Compound	Symmetry	Functional	Shear modulus [GPa]	Young's modulus [GPa]	observed
B6 Lu1 Ta2	P6/mmm, no. 191	r2SCAN	228	534	-
B6 Mo1 Ti3	Amm2, no. 38	r2SCAN	248	569	-
Al3 C5 Zr3	R3m, no. 160	r2SCAN	156	373	Al3 C5 Zr3 (P63/mmc): shear modulus = 157 GPa (ceramic), Young's modulus = 374 GPa (ceramic)
Cl6 Pt1 Tl2	Fm-3m, no. 225	r2SCAN	10	25	-
K1 O2 Rh1	P6_3/mmc, no. 194	r2SCAN	72	183	-
L21 Fe2TiGe	-	r2SCAN	149	369	-
RhIr3S6	Pc	r2SCAN	101	256	-
Lu1 Si1 Ti1	P4/nmm, no. 129	r2SCAN	63.7	158	-
Co1 Ga1 Zr1	P-62m, no. 189	r2SCAN	73	187	-
O12 Tm6 U1	R-3, no. 148	r2SCAN	66	175	-
ScMgAg	P4/mmm	r2SCAN	31	81	-
IrGe	Pnma	r2SCAN	68	182	-
Cu1 Sn1 Zr1	P6_3mc, no. 186	r2SCAN	67	167	-
La2MgBi4	P-4m2	r2SCAN	26	65	-
Au1 Cd1 Gd1	P-62m, no. 189	r2SCAN	31	83	-
Ga2 Ir1	Cmcm, no. 63	r2SCAN	83	215	-